PtTc3Ti4 [Pmmm]
functional: DFT-r2SCAN
magnetic moment: 0.00 μB per formula unit

CuN2NaV [P-4m2]
functional: DFT-PBEsol
remark: another spin order may be lower
magnetic moment: 0.74 μB per formula unit

La2Sc3 [R-3m]
functional: DFT-r2SCAN
magnetic moment: 0.00 μB per formula unit

GeS4Zn2 [I-42m]
functional: DFT-r2SCAN
magnetic moment: 0.00 μB per formula unit

Ag2BiGeO5 [P-1]
functional: r²SCAN+rVV10
magnetic moment: 1.00 μB per formula unit

CoCuGe2Mn2 [P-6m2]
functional: DFT-PBEsol
remark: another spin order may be lower
magnetic moment: 5.20 μB per formula unit

C3SiTi4 [P6_3/mmc]
functional: DFT-r2SCAN
magnetic moment: 0.00 μB per formula unit

FePd [Pm-3m]
functional: DFT (LDA)
remark: another spin order may be lower
magnetic moment: 3.31 μB per formula unit

NbTiMn4 [F-43m]
functional: DFT-PBEsol
remark: another spin order may be lower
magnetic moment: 1.99 μB per formula unit

L21 GaMn2V
functional: BEEF-vdW
magnetic moment: 1.99 μB per formula unit

Be12V [I4/mmm]
functional: r²SCAN+rVV10
remark: other calculations of this phase find no net moment
magnetic moment: 0.63 μB per formula unit

Co4AlSi4 [P4/mmm]
functional: DFT-PBE
magnetic moment: 0.28 μB per formula unit

Mn2Pd3Au6 [C2/m]
functional: r²SCAN-L
remark: other calculations of this phase find no net moment
magnetic moment: 8.67 μB per formula unit

Cl5Na2Ni [I4mm]
functional: DFT (LDA)
remark: doubtful: it relaxed to a cell whose proportions differ from the given one's by over 8%; another spin order may be lower
magnetic moment: 1.00 μB per formula unit

half-Heusler MnPtSb
functional: r²SCAN+rVV10
magnetic moment: 4.16 μB per formula unit

BiInO3 [R3c]
functional: r²SCAN+U
magnetic moment: 0.00 μB per formula unit